Simulation summary

When Ta7Co6 [R-3m] is calculated with r2SCAN, the Drude plasma energy ħΩ_p is 2.62 eV, the root mean square (RMS) electron velocity on the Fermi surface is 1.97 ×10⁵ m/s, the ρ_0 × λ is 15.3 ×10⁻¹⁶ Ω m², the minimum plasma frequency is 2.25 eV, the ħω_p (max) is 2.78 eV and the ρλ product along the best axis is 13.8 ×10⁻¹⁶ Ω m². We ran HSE06 on B4N2PAs [P3m1] and found that its calculated minimum vertical band gap is 1.446 eV.